Computed values

With r2SCANh, we obtain for YS2 (P21/c) a volume of the conventional unit cell (12 atoms) of 242.0 Å³.

With DFT-r2SCAN, we obtain for Mn4Ni7Sn6 (Im-3m, cubic) a volume of the conventional unit cell (Z = 2) of 540.9 Å³.

With r2SCAN+rVV10, we obtain for InSbO2F4 (P21/c, monoclinic) a volume of the conventional unit cell (Z = 4) of 393.3 Å³ and a volume per atom of 12.29 Å³.

With DFT-r2SCAN, we obtain for MgNi3P2 (Amm2, orthorhombic) a volume of the conventional unit cell (12 atoms) of 158.8 Å³.